Computed values

DFT-r2SCAN gives a (112) slab of copper aluminum tin selenide CuAlSnSe4 (space group I-4) a surface energy γ of 0.45 J/m².
rMS-RPBEl gives the (110) surface of LiMgPtSb (space group F-43m) (9.1 Å film) (remark: doubtful: it includes the strain energy of another functional's geometry) a surface energy γ of 0.53 J/m².
DFT-PBEsol predicts that the (10-10) surface of Pd6AlSn2 (space group P-62m) (18.2 Å film) has a surface energy γ of 1.40 J/m².
r2SCAN+rVV10 gives a (001) slab of cesium niobium oxide CsNb3O6 (space group Cm) (remark: may be polar) a surface energy γ of 0.55 J/m².